r2SCAN run on Y4Ru2Zn (R-3m, rhombohedral) finished: C11 = 115 GPa, C12 = 67.3 GPa, C13 = 68.1 GPa, C33 = 112 GPa, C44 = 39.3 GPa, C14 = 11.2 GPa
r2SCAN run on YSc(101) (Pmma, orthorhombic), Sc-terminated, with Y beneath finished: displacement of surface scandium atoms away from the middle of the slab = -0.18 Å
r2SCAN run on Sr2PtAuAl4 (Amm2) finished: Sr 4d projected DOS at the Fermi level (states/eV per Sr atom) = 0.52, Pt 5d projected DOS at the Fermi level (states/eV per Pt atom) = 0.18, Au 5d projected DOS at the Fermi level (states/eV per Au atom) = 0.073, Al 3p projected DOS at the Fermi level (states/eV per Al atom) = 0.41
r2SCAN+rVV10 run on tetragonal NbAs(001) on an orthorhombic Fe3Al2Si4(010) substrate finished: minimum distance across the interface d_min = 2.52 Å
r2SCAN run on Ca2Pd6As3 (P-62m, hexagonal) finished: absorption cross section per unit volume of a small sphere in water from 400 to 700 nm = 17 μm²/μm³, absorption cross section per unit volume of a small sphere in water from 700 to 1350 nm = 5.1 μm²/μm³
r2SCAN+U run on Rb2KCrF6 (Fm-3m, cubic) finished: hull distance = 0.0 meV/atom, ρ = 3.65 g/cc
MACE-MPA-0 (machine-learned potential) run on Ta2VSi2Ge (Cmmm, orthorhombic) finished: softest optical mode frequency at q = 0 (negative if unstable) = -62.83 cm⁻¹
r2SCAN run on SrBi6O4(PO4)4 (P-1, triclinic), evaluated at temperature T = 300 K finished: grain-interior phonon thermal conductivity parallel to a at 100 nm grain size = 1.1 W/(m K), intragrain lattice thermal conductivity along b for a grain size of 100 nm = 0.90 W/(m K), c-axis lattice thermal conductivity of a single 100 nm grain = 0.95 W/(m K)
SOGGA11 run on Cs2Sn2PSb (P3m1, trigonal) finished: softest optical mode frequency at q = 0 (negative if unstable) = 23.05 cm⁻¹
r2SCAN run on interface between TiSi and Si(001), with segregated La finished: interfacial energy = 1.23 J/m^2
r2SCAN+rVV10 with HSE06 band edges run on AcBi3S6 (P21/m, monoclinic), native sulfur interstitial, under the most favorable growth conditions for the defect (remark: further charges may be stable) finished: ΔH_f (E_F = E_VBM + E_g/2) = 1.22 eV
PBEsol run on Ga2STe2 (Imm2), (100) surface, 6.2 Å film finished: surface energy σ = 0.4 J/m^2
r2SCAN+U run on Na2SrMnV2O8 (P21/c) finished: effective valence band density of states (300 K) = 1.4e+20 cm^-3, energy separation to the next valence band of the same spin = 0.09 eV, absolute energy difference between the majority- and minority-spin VBMs = 1.83 eV
r2SCAN run on CoPt9Zn2 (P4/mmm, tetragonal) finished: unscreened plasma frequency = 4.70 eV, √⟨v_F²⟩ = 4.06 ×10⁵ m/s, ρλ = 9.76 ×10⁻¹⁶ Ω m², minimum unscreened plasma frequency = 4.03 eV, largest principal plasma frequency = 5.01 eV, electrical resistivity times electron mean free path (ρ·λ) for transport along the best axis = 8.63 ×10⁻¹⁶ Ω m²
r2SCAN with spin–orbit coupling run on MgGaON (Pca21) finished: spin-orbit-induced spin splitting in the valence band = 0.00 meV, conduction band spin-splitting energy = 0.00 meV
HSE06 run on Cu2CdGeTeSe3 (Cm, monoclinic) finished: theoretical energy band gap = 0.8 eV
r2SCAN run on AgPt(SO4)2 (C2/m, monoclinic) finished: main component V_zz of the EFG tensor at Ag = 4.67 ×10²¹ V/m², quadrupole asymmetry parameter for silver = 0.65, main component V_zz of the EFG tensor at S = -3.82 ×10²¹ V/m², quadrupole asymmetry parameter for sulfur = 0.41, size of the S NMR quadrupolar coupling C_Q = 6.41 MHz, highest ν_NQR(S) = 3.29 MHz
r2SCAN run on Ta6Fe5Co (Immm, orthorhombic) finished: minimum Ta–Fe interatomic distance = 2.64 Å, minimum Ta–Co interatomic distance = 2.66 Å
r2SCAN+rVV10 run on C14H16BrNO4 (P21, monoclinic) finished: C 2p PDOS per atom integrated over occupied states = 2.7, normalized first moment of the occupied C 2p projected density of states about the VBM = -5.51 eV, H 1s PDOS per atom integrated over occupied states = 0.7, normalized first moment of the occupied H 1s projected density of states about the VBM = -5.94 eV, O 2p PDOS per atom integrated over occupied states = 4.5, normalized first moment of the occupied O 2p projected density of states about the VBM = -4.34 eV
r2SCAN run on ScMgAg2 (P4/mmm, tetragonal) finished: minimum Mg–Ag interatomic distance = 2.91 Å, minimum Sc–Ag interatomic distance = 2.93 Å
r2SCAN run on SrMgInSn2 (I-4m2, tetragonal) finished: unscreened plasma frequency = 4.34 eV, √⟨v_F²⟩ = 8.19 ×10⁵ m/s, ρλ = 23.1 ×10⁻¹⁶ Ω m², minimum unscreened plasma frequency = 3.35 eV, largest principal plasma frequency = 5.83 eV, electrical resistivity times electron mean free path (ρ·λ) for transport along the best axis = 13.9 ×10⁻¹⁶ Ω m²
r2SCAN+rVV10 run on Ag2CdSnSe2S2 (Fmm2, orthorhombic) finished: electron effective mass along the a axis = 0.083 m₀, effective mass of electrons along the crystallographic b axis = 0.090 m₀, electron effective mass m_e* along the c direction = 0.12 m₀
r2SCAN+rVV10 run on C4H8Br2CdO4Pb2 (P-1) finished: B/G = 2.37, speed of longitudinal sound waves = 2.56 km s⁻¹, transverse sound velocity = 1.33 km s⁻¹, mean acoustic wave velocity = 1.49 km s⁻¹, T_D = 186 K, minimum lattice thermal conductivity κ_min = 0.51 W/(m K)
rev-vdW-DF2 run on (SF6)7(PF6) (Im-3m, cubic) (remark: the magnetic order is undecided) finished: total magnetic moment per atom = 0.0 Bohr magnetons per atom
PBEsol, at the ground state's structure run on CaSbF5 (Cc, monoclinic) finished: estimated E_C − E_5d(Ce³⁺) = 0.80 eV
HSE06+D3(BJ) run on hafnium tungstate (P-3m1, trigonal), +2% (0001) biaxial strain, out-of-plane dimension fixed finished: theoretical energy band gap = 5.1 eV
r2SCAN run on YCo2Al2 (I4/mmm, tetragonal) finished: ΔE_f = -0.3 eV/atom
r2SCAN+rVV10 run on P4mm BaTiO3(210) on Fm-3m Mg2Si(111) finished: minimum distance across the interface d_min = 1.89 Å
r2SCAN run on Al4GeC2 (C2/m, monoclinic) finished: ρ = 3.15 g/cc, E_hull (compound itself excluded from the hull) = 173 meV/atom, cohesion energy = 4.76 eV/atom
r2SCAN+rVV10 shifted to the HSE06 gap run on CrSeI (Cmcm, orthorhombic) finished: n_∞ = 2.95, ε_∞ = 8.69, refractive index at 589 nm = 3.05, optical birefringence (λ → ∞) = 0.809, 589 nm birefringence = 0.853, lowest photon energy with direct absorption coefficient α_dir ≥ 1 μm⁻¹ = 1.09 eV
r2SCAN+rVV10 run on hexagonal TaB2(10-12) on a cubic CaS(100) substrate finished: minimum distance across the interface d_min = 2.55 Å, interface dipole barrier = 1.50 eV
r2SCAN+U run on CaMnB2O5 (P21/c, monoclinic) finished: pressure derivative of the band gap = 4.0 meV/GPa, theoretical volumetric deformation potential of the energy gap = -0.41 eV, theoretical direct-gap volume deformation potential a_V = -0.47 eV, relative change in magnetic moment per unit volumetric strain, (dM/M)/(dV/V) = 0.09, bulk modulus −V(∂P/∂V) = 102 GPa